InAlCl4 (Pnma), (001) surface, ending in Cl over Cl and 2 Cl by r²SCAN+rVV10 => tensile surface stress averaged over directions 0.1 N/m
SrB6 (strontium hexaboride) (No. 221), (111)-oriented surface, terminated by 3 B, with Sr beneath by r2SCAN => tensile surface stress averaged over directions 0.2 N/m